Calculated properties

MnPd$_{4}$Ag (P-1) | PBEsol | magnetic moment: 0.00 μB/formula unit
HgGa2Te4 (C2/m) | r2SCAN+rVV10 | total magnetic moment: 0.00 μB per formula unit